First-principles data

| Compound | Symmetry | Functional | Shear modulus [GPa] | Young's modulus [GPa] | Poisson ratio | Density [g/cm³] | Hydrostatic bulk modulus [GPa] | Universal anisotropy index |
|---|---|---|---|---|---|---|---|---|
| Y2Ni3IrSi4 | P-4m2, #115 | r²SCAN | 86.1 | 219 | 0.27 | 7.29 | 160 | 0.26 |